First-principles data

Q: What does hybrid DFT (HSE06) give for Na2TaNbTe4 (space group P-6m2)?
A: The calculated direct band gap is 1.00 eV, the calculated E_gap with SO coupling is 0.49 eV and the calculated min. direct gap (incl. SOC) is 0.72 eV.

Q: What does hybrid DFT (HSE06) give for Ba3PbCl4F4 (space group P4mm)?
A: The calculated direct band gap is 5.60 eV.

Q: What does r2SCAN0 give for orthorhombic aluminium oxychloride (AlOCl) (space group Pmmn, no. 59)?
A: The calculated direct band gap is 8.93 eV.

Q: What does hybrid DFT (HSE06) give for monoclinic Ba₂Sb₂O₂Se₃ (space group C2/m, no. 12)?
A: The calculated direct band gap is 1.45 eV, the calculated E_gap with SO coupling is 1.38 eV and the calculated min. direct gap (incl. SOC) is 1.38 eV.

Q: What does hybrid DFT (HSE06) give for tetragonal gallium antimonide (GaSb) (space group P4₂/mnm, no. 136)?
A: The calculated direct band gap is 0.89 eV, the calculated E_gap with SO coupling is 0.47 eV and the calculated min. direct gap (incl. SOC) is 0.65 eV.
When GaSb (phase not stated) is measured, the band gap is 0.7 eV (300 K, bulk). When GaSb (zinc-blende, F-43m) is measured, the band gap is 0.68 eV (direct).

Task: estimate the hybrid DFT (HSE06) result for trigonal SrSiTeO₆ (space group P312, no. 149).
Answer: calculated direct band gap 5.60 eV, calculated E_gap with SO coupling 5.42 eV and calculated min. direct gap (incl. SOC) 5.60 eV

Q: What does hybrid DFT (HSE06) give for LaAg2SbSe4 (space group Imma)?
A: The calculated direct band gap is 1.36 eV, the calculated E_gap with SO coupling is 0.61 eV and the calculated min. direct gap (incl. SOC) is 1.26 eV.

Task: estimate the hybrid DFT (HSE06) result for MgInMoO4 (space group Imma).
Answer: calculated direct band gap 2.22 eV

Task: estimate the hybrid DFT (HSE06) result for triclinic C₁₅H₉I₂N (space group P1̄, no. 2).
Answer: calculated direct band gap 3.55 eV, calculated E_gap with SO coupling 3.44 eV and calculated min. direct gap (incl. SOC) 3.44 eV

Q: What does DFT (r2SCAN) give for Sr3P3N7 (space group P2/c)?
A: The calculated direct band gap is 3.85 eV.

Q: What does r2SCAN+rVV10 give for monoclinic RbHgInI₄ (space group C2/m, no. 12)?
A: The calculated direct band gap is 1.77 eV and the calculated E_gap with SO coupling is 1.61 eV.

Task: estimate the hybrid DFT (HSE06) result for hexagonal Ca₅(PO₄)₃Br (space group P6₃/m, no. 176).
Answer: calculated direct band gap 6.25 eV and calculated E_gap with SO coupling 6.24 eV